Calculated properties

Calculations on L12 Ni3Fe in Pm-3m with PW91 yield a unit cell volume of 44.45 Å³ and a number of formula units Z of 1. Calculations on Pb2Hf in Cmcm with DFT (PBEsol) yield a unit cell volume of 292.7 Å³, a number of atoms in the cell of 12 and a volume per atom of 24.40 Å³. Calculations on Ti2FeTe4 in C2/m with PET-OMat-S (machine-learned potential) yield a unit cell volume (14 atoms) of 329.0 Å³. Calculations on HfMgN2 in R-3m with DFT-LDA yield a unit cell volume (hexagonal axes, Z = 3) of 130.2 Å³. With r2SCAN meta-GGA, we obtain for Na2LiNbO4 in Pc a unit cell volume of 223.5 Å³ and a number of atoms in the cell of 16. Calculations on FeNbO4 in C2/m with r2SCAN meta-GGA yield a unit cell volume of 305.5 Å³, a number of atoms in the cell of 24 and a volume per atom of 12.73 Å³. Calculations on WZ aluminum arsenide with DFT (PBEsol) yield a unit cell volume of 91.84 Å³ and a number of atoms in the cell of 4. Calculations on TaTiScB6 in P-6m2 with DFT (PBE) yield a unit cell volume (9 atoms) of 82.35 Å³ and a volume per atom of 9.150 Å³.